Calculated properties

RuOs2O6 (space group Pbcn)
functional: r²SCAN+DMFT at 600 K, paramagnetic
DMFT mass enhancement 1/Z: 1.09
γ_DMFT per f.u.: 8.2 mJ/(mol K²)
largest instantaneous local magnetic moment along one axis from DMFT: 1.33 μ_B
largest PM-state long-lived site magnetic moment along one axis calculated with DMFT: 0.17 μ_B
band gap of the paramagnetic state from DMFT: 0.0 eV